Simulation summary

Compound, Space group, System, measured, Functional, Result
AgMnF3, Cmcm, start: HSE06, -, G₀W₀@HSE06, "G₀W₀(HSE06) fundamental gap 4.56 eV; G0W0/HSE06 lowest spin-allowed direct bandgap 4.59 eV; CBM exchange splitting (G0W0, HSE06 starting point) 0.00 eV; valence band edge spin splitting (HSE06+G0W0) 0.00 eV"
gallium monoarsenide, -, shear strain of +2.25% between the [110] and [001] directions, "unstrained GaAs (zinc blende, F-43m): hole mass = 0.5 m_e", mBJ, hole effective mass mh* harmonically averaged over directions 0.183 m_0
Tl2TiF6, P-3m1, -, -, PBE0, average volume per atom 17.2 Å^3/atom
LaAlN2, I-42d, -, -, DFT-r2SCAN, computed bandgap 2.55 eV
ZrBeB, P63/mmc, -, -, DFT-r2SCAN, formation energy -0.63 eV atom⁻¹
TiMoAs2(110), Pmc21, -, -, RPBE, RPBE-calculated hydrogen adsorption energy ΔE_H* -0.28 eV
O3-NaScO2, R-3m, -, -, "r²SCAN, quasi-harmonic to first order", average linear CTE at 300 K (r2SCAN) 13.5 ×10⁻⁶ K⁻¹; linear thermal expansivity α averaged from 300 K to 1000 K using the r2SCAN meta-GGA 15.3 ×10⁻⁶ K⁻¹; r2SCAN-calculated mean Grüneisen constant at 300 K 1.53; constant-volume thermal pressure coefficient at 300 K from the r2SCAN functional 4.33 MPa/K
nitryl chloride, P21, -, -, optB86b-vdW, average volume per atom 17.6 Å^3/atom